Simulation summary

Compound  Space group  System  Functional  Result
chalcopyrite BeSnP2  -  -  AMSET without the carriers' screening of phonons (r2SCAN's bands fitted to HSE06's, with spin-orbit coupling)  AMSET-calculated hole mobility μ_h at 900 K 59 cm2/V·s; AMSET-calculated p-type power factor maximized over carrier concentration at 900 K 61.1 μW/(cm K²); AMSET thermopower at 900 K for 10¹⁹ cm⁻³ hole doping 454 uV/K; maximum p-type thermoelectric figure of merit at 900 K (assumed κ_L) 1.82; AMSET hole mobility along the second-best axis at 900 K 60 cm2/V·s; polar optical phonon scattering rate of holes in the pure crystal at 900 K 58.6 per ps
Ag2CdGeTe4  Pc  -  AMSET without the carriers' screening of phonons (r2SCAN's bands fitted to HSE06's, with spin-orbit coupling)  AMSET-calculated hole mobility μ_h at 900 K 24 cm2/V·s; AMSET-calculated p-type power factor maximized over carrier concentration at 900 K 16.4 μW/(cm K²); AMSET thermopower at 900 K for 10¹⁹ cm⁻³ hole doping 410 uV/K; maximum p-type thermoelectric figure of merit at 900 K (assumed κ_L) 0.95; AMSET hole mobility along the second-best axis at 900 K 23 cm2/V·s; polar optical phonon scattering rate of holes in the pure crystal at 900 K 94.2 per ps
3R-molybdenum(IV) telluride  -  temperature: 900, bands: hse06, carriers: holes, doping: 19  AMSET without the carriers' screening of phonons (r2SCAN's bands fitted to HSE06's, with spin-orbit coupling)  AMSET-calculated hole mobility μ_h at 900 K 32 cm2/V·s; AMSET hole mobility along the second-best axis at 900 K 46 cm2/V·s; Fröhlich scattering fraction for holes in the impurity-free crystal at 900 K 65 %; polar optical phonon scattering rate of holes in the pure crystal at 900 K 28.0 per ps; hole mobility at p = 10¹⁹ cm⁻³ and 900 K (AMSET) 25 cm2/V·s; p-type conductivity at p = 10¹⁹ cm⁻³ and 900 K (AMSET) 40 S/cm